Formula	Space group	System	expt.	Method	Result
Ge1 Li8 O6	R-3	-	-	r²SCAN	density 3.12 g/cm³; cohesive energy 4.26 eV/atom
Co1 O4 V1	Cmcm	-	-	r²SCAN+U+rVV10	density 4.59 g/cm³; energy above competing phases 40 meV/atom
Mn1 Ni1 O3	R3c	-	-	r²SCAN+U	density 5.72 g/cm³
Ag1 Rb2 Se4 V1	Fddd	-	-	r²SCAN+rVV10	density 4.43 g/cm³; energy above competing phases -28 meV/atom; cohesive energy 3.57 eV/atom
Ba1 Co2 O3	Imm2	-	-	r²SCAN+U+rVV10	density 5.84 g/cm³
S3 Tm2	R-3c	-	S3 Tm2 (Ho2S3 type, P21/m): density = 6.27 g/cm³	HSE06	density 5.96 g/cm³; energy above competing phases 19 meV/atom
Cd1 Pt3	I4/mmm	-	-	r²SCAN	density 17.96 g/cm³; energy above competing phases 52 meV/atom; cohesive energy 4.72 eV/atom; states at Fermi level 1.14 per eV per atom
Be1 K4 Sb2	R-3m	-	-	r²SCAN	density 2.39 g/cm³; energy above competing phases -13 meV/atom; cohesive energy 2.26 eV/atom
Li2 O6 Tc1 W1	Pc	-	-	r²SCAN+U	density 6.40 g/cm³
Cr1 H5 Li3	Cm	-	-	r²SCAN	density 1.60 g/cm³; cohesive energy 2.49 eV/atom; states at Fermi level 0.18 per eV per atom
ordered Na0.5Li0.5AlTe2	I-4	-	-	r²SCAN+rVV10	density 3.88 g/cm³; energy above competing phases 21 meV/atom; cohesive energy 3.33 eV/atom
SrIr2B2	I4/mmm	-	-	PBE	density 9.93 g/cm³; energy above competing phases 87 meV/atom; cohesive energy 6.29 eV/atom; states at Fermi level 0.16 per eV per atom
Li2Fe2(PO4)(P2O7)	Cm	-	-	PBE+U	density 3.18 g/cm³
Ba1 Ir1 Sb1	I4_1md	spin-unpolarized	-	r²SCAN	density 8.75 g/cm³; cohesive energy 4.56 eV/atom; states at Fermi level 0.441 per eV per atom
ordered Na0.5Li0.5TaO3	P-31m	-	-	r²SCAN	density 6.24 g/cm³; energy above competing phases 109 meV/atom; cohesive energy 6.37 eV/atom
Ca1 O3 Re1	Pnma	-	-	r²SCAN	density 7.79 g/cm³; energy above competing phases 28 meV/atom; cohesive energy 5.94 eV/atom
Cu2 Fe1 S3 Tl1	Pma2	-	-	r²SCAN	density 5.84 g/cm³; cohesive energy 3.76 eV/atom
ordered Cs0.75Li0.25Sn	Cmcm	-	-	r²SCAN	density 3.99 g/cm³; energy above competing phases 25 meV/atom; cohesive energy 2.48 eV/atom
As2 Na1 Rh4 Te1	P4/mmm	-	-	r²SCAN	density 8.30 g/cm³; energy above competing phases 173 meV/atom; cohesive energy 4.32 eV/atom; states at Fermi level 0.39 per eV per atom
Fe2 O6 Te1	P4_2/mnm	-	-	r²SCAN+U	density 5.72 g/cm³; energy above competing phases -97 meV/atom
Gd2RhAl3	P63/mmc	-	-	PBE	density 7.01 g/cm³; energy above competing phases -1 meV/atom; cohesive energy 4.61 eV/atom; states at Fermi level 0.61 per eV per atom
Ge3 Mn5 O12	R3	-	-	r²SCAN+rVV10	density 5.56 g/cm³; energy above competing phases 11 meV/atom; cohesive energy 5.18 eV/atom
Cd1 Na2 Sb2 Sr1	Pmc2_1	-	-	r²SCAN	density 4.58 g/cm³; energy above competing phases -32 meV/atom; cohesive energy 2.46 eV/atom
N4 Nb1 Zr3	Cmmm	-	-	PBEsol	density 7.665 g/cm³; mean distance to the nearest neighbour 2.248 Å; lattice constant a 6.372 Å; lattice constant b 9.006 Å; lattice constant c 3.191 Å; mean distance from the Nb site to its 6 nearest neighbours 2.245 Å